With r2SCAN, we obtain for Fe5Ga (C2/m, no. 12) a volume of the conventional unit cell of 143.5 Å³ and a number of formula units Z of 2. Calculations on Ce3O4Te (P4/mmm, no. 123) with r2SCAN+U yield a volume of the conventional unit cell (Z = 1) of 147.6 Å³ and a volume per atom of 18.45 Å³. Calculations on MgSiO3 (C2/m, no. 12) with SevenNet-0 (machine-learned potential) yield a volume of the conventional unit cell of 207.4 Å³ and a number of atoms in the cell of 20. With SevenNet-0 (machine-learned potential), we obtain for IrSi (P213) a volume of the conventional unit cell (Z = 4) of 109.6 Å³. Calculations on Hg3Se2S (Cc) with r2SCAN+rVV10 yield a volume of the conventional unit cell of 667.4 Å³ and a number of formula units Z of 4. Calculations on HfGeO4 (I41md, no. 109) with PBE yield a volume of the conventional unit cell (24 atoms) of 272.3 Å³. With r2SCAN, we obtain for MnFeNi2B4 (Pmm2, no. 25) a volume of the conventional unit cell (8 atoms) of 64.48 Å³. Calculations on K2AlF6 (P-3m1, no. 164) with r2SCAN yield a volume of the conventional unit cell of 122.5 Å³ and a number of formula units Z of 1. Calculations on BaSrZr2O6 (Pmc21, no. 26) with r2SCAN yield a volume of the conventional unit cell of 288.0 Å³, a number of formula units Z of 2 and a volume per atom of 14.40 Å³. With PBEsol, we obtain for La3Ti2AlO9 (P4/mmm) a volume of the conventional unit cell (15 atoms) of 173.2 Å³. With SevenNet-l3i5 (machine-learned potential), we obtain for LaTiO3 (P3m1, no. 156) (remark: doubtful: it relaxed to a cell whose proportions differ from the given one's by over 8%) a volume of the conventional unit cell of 69.55 Å³, a number of formula units Z of 1 and a volume per atom of 13.91 Å³. With r2SCAN, we obtain for TaW2Mo8 (C2/m, no. 12) a volume of the conventional unit cell of 349.1 Å³ and a number of formula units Z of 2. With PBEsol, we obtain for Sn2Te5 (C2/m, no. 12) a volume of the conventional unit cell (Z = 2) of 462.2 Å³. With r2SCAN+rVV10, we obtain for YGaBr (P-3m1) a volume of the conventional unit cell of 154.3 Å³, a number of formula units Z of 2 and a volume per atom of 25.71 Å³. Calculations on TiCoNi2Sb4 (P3m1, no. 156) with r2SCAN+rVV10 yield a volume of the conventional unit cell of 1486 Å³ and a number of formula units Z of 10. Calculations on LaAgAs (P4/nmm, no. 129) with r2SCAN yield a volume of the conventional unit cell of 454.9 Å³, a number of atoms in the cell of 18 and a volume per atom of 25.27 Å³. With PBE, we obtain for Zr4H7O (P-43m, no. 215) a volume of the conventional unit cell of 114.9 Å³, a number of atoms in the cell of 12 and a volume per atom of 9.577 Å³. Calculations on V3Pd5Pb2 (R-3m, no. 166) with PBE yield a volume of the conventional unit cell (hexagonal axes) of 1029 Å³ and a number of atoms in the cell of 60. Calculations on Ta2NbW6Al3 (Immm, no. 71) with PET-OMAD-S (machine-learned potential) (remark: doubtful: it relaxed to a cell whose proportions differ from the given one's by over 8%) yield a volume of the conventional unit cell of 381.1 Å³ and a number of formula units Z of 2. Calculations on LaScSe3 (Pnma, no. 62) with r2SCAN yield a volume of the conventional unit cell of 519.0 Å³, a number of formula units Z of 4 and a volume per atom of 25.95 Å³. Calculations on HfRuNiSi2 (I-4m2) with PBE yield a volume of the conventional unit cell (10 atoms) of 145.4 Å³. With LDA, we obtain for tetragonal BaO2 (I4/mmm) a volume of the conventional unit cell of 94.18 Å³ and a number of atoms in the cell of 6. With r2SCAN+rVV10, we obtain for RbCl·H2O (Pmm2, no. 25) a volume of the conventional unit cell of 100.2 Å³, a number of atoms in the cell of 5 and a volume per atom of 20.03 Å³. With r2SCAN, we obtain for Ti2W (P-3m1) a volume of the conventional unit cell (3 atoms) of 48.87 Å³. Calculations on MgSnAsSb (R3m, no. 160) with r2SCAN+D3(BJ) yield a volume of the conventional unit cell (hexagonal axes) of 364.2 Å³ and a number of atoms in the cell of 12. Calculations on SrSnV2O8 (P-3m1) with PET-MAD-S 1.6+D3(BJ) (machine-learned potential) yield a volume of the conventional unit cell (12 atoms) of 183.3 Å³. Calculations on Zr12Co15Al32 (P4/mmm, no. 123) with r2SCAN yield a volume of the conventional unit cell of 870.8 Å³, a number of atoms in the cell of 59 and a volume per atom of 14.76 Å³. Calculations on In2Al2N3P (C2, no. 5) with r2SCAN yield a volume of the conventional unit cell of 236.8 Å³, a number of atoms in the cell of 16 and a volume per atom of 14.80 Å³. With r2SCAN, we obtain for Pd2Te3 (R-3, no. 148) a volume of the conventional unit cell (hexagonal axes, 30 atoms) of 735.9 Å³. Calculations on CsCl-type HfNi with r2SCAN yield a volume of the conventional unit cell of 31.54 Å³, a number of atoms in the cell of 2 and a volume per atom of 15.77 Å³. With PBE+U, we obtain for EuAg4Cd8 (I4/mmm, no. 139) a volume of the conventional unit cell of 576.9 Å³, a number of formula units Z of 2 and a volume per atom of 22.19 Å³. Calculations on Ba2PtI2 (R-3m, no. 166) with optB86b-vdW yield a volume of the conventional unit cell (hexagonal axes, 15 atoms) of 626.1 Å³.